Calculated properties

KMgP [P4/nmm] was studied in r2SCAN meta-GGA, where its frequency of the strongest IR mode equals 274 cm-1, its highest infrared intensity among the vibrational modes equals 817 km/mol, its total IR intensity equals 1069 km/mol and its maximum polar LO phonon wavenumber equals 365 cm-1.